Simulation summary

compound  space group  method  result
MgZnTe2  P-4m2, No. 115  HSEsol  unit-cell volume 121.9 Å³; number of formula units Z 1
Dy3NSe3  Pnma, No. 62  r2SCAN+D4  unit-cell volume (Z = 4) 639.2 Å³
AgVI4  C2  PBEsol  unit-cell volume (Z = 2) 453.7 Å³
Ag3VSe4  P-43m, No. 215  r2SCAN  unit-cell volume (Z = 1) 233.8 Å³; volume per atom 29.22 Å³
AgAuS  Cmcm, No. 63  PBEsol  unit-cell volume (12 atoms) 238.6 Å³
Zr2NiPd3Al2  P3m1  r2SCAN  unit-cell volume (Z = 1) 131.7 Å³
AlAs  Pbam  r2SCAN+rVV10  unit-cell volume (Z = 8) 370.6 Å³
Cs3H2F  Cmcm  PET-MAD-S 1.6 (machine-learned potential)  unit-cell volume 722.0 Å³; number of atoms in the cell 24
Nb3VAu2  Pm, No. 6  r2SCAN+rVV10  unit-cell volume (Z = 1) 100.2 Å³
α-elemental tin  -  AM05  unit-cell volume (8 atoms) 282.7 Å³
In2AlN3  P-3m1, No. 164  PBE  unit-cell volume 68.73 Å³; number of atoms in the cell 6
Ba3ZrSn2O9  P4/mmm, No. 123  PBEsol  unit-cell volume (15 atoms) 213.6 Å³; volume per atom 14.24 Å³
Te  P63mc  r2SCAN+rVV10  unit-cell volume 201.5 Å³; number of atoms in the cell 6
TiTa4B6  Cmmm, No. 65  r2SCAN  unit-cell volume (22 atoms) 231.2 Å³; volume per atom 10.51 Å³
Co4SiGe3  Pm, No. 6  r2SCAN  unit-cell volume 99.51 Å³; number of formula units Z 1
PdAuSn8  C222, No. 21  PBE  unit-cell volume 513.2 Å³; number of formula units Z 2
ZrAs  Fm-3m  PBEsol  unit-cell volume (Z = 4) 158.2 Å³
As4Se3 (tetraarsenic triselenide)  Pnma, No. 62  r2SCAN+D3(BJ)  unit-cell volume 795.4 Å³; number of atoms in the cell 28
Sc2GaO4  P21/c  r2SCAN  unit-cell volume 360.6 Å³; number of formula units Z 4
CuNi2Te2  Pmm2, No. 25  r2SCAN  unit-cell volume (5 atoms) 88.50 Å³
Pd2ZrGa  Fm-3m  revPBE  unit-cell volume 273.9 Å³; number of formula units Z 4
kesterite-type CZGeSe  -  optB88-vdW  unit-cell volume (16 atoms) 361.1 Å³
NaZnBi6  Amm2, No. 38  r2SCAN  unit-cell volume (Z = 2) 540.3 Å³
MgZnCdBeSe4  I-4, No. 82  r2SCAN  unit-cell volume 373.2 Å³; number of formula units Z 2; volume per atom 23.32 Å³
SrGeIrO6  P312, No. 149  r2SCAN  unit-cell volume (9 atoms) 120.9 Å³; volume per atom 13.43 Å³
PtCu5  P2/m, No. 10  r2SCAN  unit-cell volume 73.43 Å³; number of formula units Z 1; volume per atom 12.24 Å³
Pb2SSe  R-3m, No. 166  PBE  unit-cell volume (hexagonal axes) 341.1 Å³; number of formula units Z 3
Cu3Ag  I4/mmm, No. 139  HSEsol  unit-cell volume (Z = 2) 103.2 Å³
wurtzite-derived beryllium silicon nitride  -  HSEsol  unit-cell volume 131.0 Å³; number of formula units Z 4
ordered Ge0.75Si0.25  P3m1, No. 156  PBEsol  unit-cell volume 87.86 Å³; number of atoms in the cell 4
Tl2CO3 (dithallium carbonate)  C2/m, No. 12  r2SCAN+rVV10  unit-cell volume 409.7 Å³; number of atoms in the cell 24
Ca6LaZn2  C2/m, No. 12  r2SCAN  unit-cell volume (Z = 2) 620.1 Å³